crystal	space group	case	functional	binding energy E$_{b}$ of one inserted H atom [eV]	change in cell volume induced by one extra hydrogen atom [Å3]	change in the cell's net magnetic moment due to a single hydrogen interstitial [μB]	decrease in total magnetic moment on adding one H atom [μB]
orthorhombic Ni$_{24}$Ru$_{3}$OsZn$_{4}$	Amm2	H at an interstitial site (H$_{i}$)	r²SCAN	0.01	1.5	-1.48	1.48